Simulation summary

When Cl$_{15}$K$_6$Rb$_4$Tl$_5$ in C2/m, No. 12 is calculated with r²SCAN+rVV10, the total spin moment per formula unit is 0.00 μB. We ran r²SCAN+rVV10 on F$_6$PbPd in R$\bar{3}$, No. 148 and found that its total spin moment per formula unit is 0.00 μB. When CoW$_3$ in Pm$\bar{3}$n, No. 223 is calculated with HSE12s (remark: another spin order may be lower), the net magnetisation per formula unit is 2.98 μB. When Hf4Ta3 in P6/mmm is calculated with r²SCAN, the magnetic moment is 0.00 μB per formula unit. We ran PBEsol+SOC on BaCu$_3$O$_4$ in Cmmm, No. 65 (remark: doubtful; other calculations of this phase find no net moment) and found that its magnetic moment is 0.52 μB per formula unit. We ran r²SCAN+U on CaTi2O4-type Cr$_2$MgO$_4$ (remark: in its own antiferromagnetic order) and found that its total spin moment per formula unit is 0.00 μB. We ran MS-PBEl on CCr$_2$Sr$_4$ in I4$_1$/amd, No. 141 (remark: not the ground state) and found that its total magnetic moment is 11.11 μB per formula unit. We ran r²SCAN on pyrite-type CuSe$_2$ and found that its magnetic moment is 0.00 μB/formula unit. We ran r²SCAN on BiIrO$_6$W in P2$_1$/c, No. 14 and found that its net magnetisation per formula unit is 0.00 μB. We ran optB86b-vdW on SrTe$_2$Tl$_2$ in P$\bar{3}$m1, No. 164 and found that its net magnetisation per formula unit is 0.00 μB. When CaCsO$_3$Tl in Cmcm, No. 63 is calculated with r²SCAN, the total spin moment per formula unit is 0.00 μB. We ran r²SCAN on OsTcTi$_2$ in Fm$\bar{3}$m, No. 225 and found that its net magnetic moment is 0.00 μB/formula unit. When BiAlO3 in I4/m is calculated with r²SCAN, the total spin moment is 0.00 μB per formula unit. When La5Tl3 in P4/ncc is calculated with r²SCAN, the net moment is 0.22 μB/formula unit. We ran r²SCAN on NaLiSn2Cl6 in R3 and found that its net magnetic moment is 0.00 μB per formula unit. We ran BLYP on CuZn5O6 in P3m1 (remark: doubtful: the smearing may have much effect on the result) and found that its magnetic moment per formula unit is 0.00 μB.